DFT results

Zr3V2GaAl3 (space group P63/mcm) was studied in r²SCAN, where its unit cell volume (18 atoms) equals 322.9 Å³.
Within PBEsol, YGaN2 (space group P-3m1) is found to have a unit cell volume (12 atoms) of 142.6 Å³.
La4N2Te3 (space group C2/m) was studied in r2SCAN+rVV10, where its unit cell volume (Z = 2) equals 516.6 Å³.
ScNb2B4C (space group R-3m) was studied in PBEsol, where its unit cell volume (hexagonal axes, 24 atoms) equals 234.5 Å³.
Within r2SCAN+rVV10, Sr2Zn2I (space group P-6m2) is found to have a unit cell volume (Z = 1) of 153.3 Å³.
Within HISS, LaPb3 (space group R-3m) is found to have a unit cell volume (hexagonal axes) of 359.7 Å³, a number of atoms in the cell of 12 and a volume per atom of 29.97 Å³.
Within r²SCAN, ScPtZn (space group Cmcm) is found to have a unit cell volume of 205.2 Å³, a number of formula units Z of 4 and a volume per atom of 17.10 Å³.
Ta3WSeS7 (space group R3m) was studied in r2SCAN+rVV10, where its unit cell volume (hexagonal axes) equals 702.0 Å³, its number of atoms in the cell equals 36 and its volume per atom equals 19.50 Å³.
Within MACE-MPA-0 (machine-learned potential), TaGa3 (space group Fmmm) is found to have a unit cell volume (Z = 4) of 250.9 Å³.
TiCl3 (space group C2/m) was studied in r2SCAN+U+rVV10, where its unit cell volume (16 atoms) equals 387.5 Å³ and its volume per atom equals 24.22 Å³.
Mg6Ir2Au (space group P-3m1) was studied in SCAN, where its unit cell volume (Z = 1) equals 148.6 Å³.
half-Heusler TiPdSn was studied in PBE, where its unit cell volume (Z = 4) equals 239.8 Å³.
Within PBE, SrMn2P4 (space group Fddd) is found to have a unit cell volume of 966.6 Å³ and a number of formula units Z of 8.
Rb2MgGeTe4 (space group I-42m) was studied in r²SCAN, where its unit cell volume equals 574.6 Å³ and its number of formula units Z equals 2.
In2GaSb2As (space group P3m1) was studied in PET-OMAD-S (machine-learned potential), where its unit cell volume (6 atoms) equals 182.3 Å³.
chalcopyrite zinc tin arsenide was studied in vdW-DF2, where its unit cell volume (Z = 4) equals 462.2 Å³.
Within PBEsol, spinel tricobalt tetroxide is found to have a unit cell volume of 508.4 Å³ and a number of formula units Z of 8.
Within PBEsol, NaLiHgTe2 (space group P-4m2) is found to have a unit cell volume of 150.7 Å³, a number of atoms in the cell of 5 and a volume per atom of 30.14 Å³.
Hg3Zn3S4Te2 (space group P3m1) was studied in PBEsol, where its unit cell volume (Z = 1) equals 299.3 Å³.
Within HSEsol, NaBaAlP2 (space group Cmme) is found to have a unit cell volume of 479.8 Å³, a number of atoms in the cell of 20 and a volume per atom of 23.99 Å³.
Within LDA, CoNi (space group Pmma) is found to have a unit cell volume of 40.20 Å³, a number of formula units Z of 2 and a volume per atom of 10.05 Å³.
TlGa2As3 (space group I-4m2) was studied in PBE, where its unit cell volume equals 315.8 Å³ and its number of formula units Z equals 2.
wurtzite indium(III) nitride was studied in rev-vdW-DF2, where its unit cell volume equals 63.20 Å³, its number of atoms in the cell equals 4 and its volume per atom equals 15.80 Å³.
Cu(NH3)2(C2N3)2 (space group P21/c) was studied in r2SCAN+rVV10, where its unit cell volume equals 409.6 Å³ and its number of formula units Z equals 2.
LaSc3As4Te4 (space group Pm) was studied in r²SCAN, where its unit cell volume (12 atoms) equals 290.6 Å³ and its volume per atom equals 24.22 Å³.
Within r²SCAN, MgZrIn2 (space group P4/mmm) is found to have a unit cell volume (Z = 1) of 85.80 Å³.
Within r2SCAN+rVV10, NiTeO3 (nickel tellurite) (space group R-3) is found to have a unit cell volume (hexagonal axes, 30 atoms) of 424.5 Å³ and a volume per atom of 14.15 Å³.
TaWGe (space group P3m1) was studied in vdW-DF-cx, where its unit cell volume (Z = 1) equals 51.72 Å³ and its volume per atom equals 17.24 Å³.
Within PBE, TiNbGe4 (space group F222) is found to have a unit cell volume of 391.4 Å³, a number of atoms in the cell of 24 and a volume per atom of 16.31 Å³.
Within PBE, GaCl3 (space group C2/m) is found to have a unit cell volume of 602.1 Å³ and a number of atoms in the cell of 16.
Within PBE+D3(BJ), WSSe (space group R3m) is found to have a unit cell volume (hexagonal axes) of 166.8 Å³, a number of atoms in the cell of 9 and a volume per atom of 18.53 Å³.
Within MACE-MPA-0 (machine-learned potential), Cs2LiGaI6 (space group P4/mmm) is found to have a unit cell volume (10 atoms) of 438.5 Å³.